Computed values

Os4Tb3Ge13 (Pm-3n, cubic) by r²SCAN => atomic volume 18 Å³ per atom
CuNi2Zr (I-4m2, tetragonal) by LDA => atomic volume 13 Å³ per atom
TlInC2O6 (C2/c, monoclinic) by r²SCAN => atomic volume 13 Å³ per atom
AlIn2Hf6 (P-62m, hexagonal) by r²SCAN => atomic volume 21 Å³ per atom
ordered Mg0.25Cd0.5Hg0.25S (I-42m, tetragonal), [100] axis strained uniaxially by -0.8% by MACE-MPA-0 (machine-learned potential) => atomic volume 26 Å³ per atom
NiPt7 (Fm-3m, cubic) by AM05 => atomic volume 14 Å³ per atom
Zr4Se5S (C2/m) by r²SCAN => atomic volume 23 Å³ per atom
In4MgCa5 (P4/mmm, tetragonal) by r²SCAN => atomic volume 29 Å³ per atom
KFe2S2 (I4/mmm) by r²SCAN => atomic volume 17 Å³ per atom
ZrCo4Ge2 (P42/mnm) by PBEsol => atomic volume 13 Å³ per atom
GaTi4N2S (P-6m2, hexagonal) by r2SCAN+rVV10 => atomic volume 12 Å³ per atom
TiLaSbO6 (Pna21, orthorhombic) by r²SCAN => atomic volume 13 Å³ per atom
Cd3Ag2Au4 (C2/m, monoclinic), -0.8% isotropic strain within the (010) plane by MACE-MPA-0 (machine-learned potential) => atomic volume 19 Å³ per atom
CmPdCuSi2 (I-4m2) by r²SCAN => atomic volume 17 Å³ per atom
Ga3Mg (Pm-3m, cubic) by PET-OMat-S (machine-learned potential) => atomic volume 19 Å³ per atom
Pt3Ni7 (Pmm2, orthorhombic) by r²SCAN => atomic volume 12 Å³ per atom